First-principles data

| compound | space group | case | method | lattice thermal conductivity [W/(m K)] | isotopically pure lattice thermal conductivity [W/(m K)] | lattice thermal conductivity in 100 nm grains [W/(m K)] | lattice thermal diffusivity [mm²/s] | isochoric heat capacity [MJ/(m³ K)] | heat capacity weighted anharmonic linewidth percent of frequency |
|---|---|---|---|---|---|---|---|---|---|
| monoclinic In2Te2Se | #9 | 600 K | r2SCAN+rVV10 | 0.83 | 0.83 | 0.65 | 0.69 | 1.21 | 5.5 |